Calculated properties

According to PBE, RuTi2SeS2 (C2, no. 5) has a cell volume V of 188.8 Å³ and a number of atoms in the cell of 12.
According to r2SCAN, AuSrBaN (Cmcm, no. 63) has a unit cell volume (Z = 4) of 407.8 Å³.
At the r2SCAN level, AlInPAs (R3m, no. 160) shows a conventional cell volume (hexagonal axes) of 290.8 Å³ and a number of atoms in the cell of 12.
At the r2SCAN+SOC level, Mg2La2Pd (I4/mmm) shows a conventional cell volume (Z = 2) of 274.4 Å³ and a volume per atom of 27.44 Å³.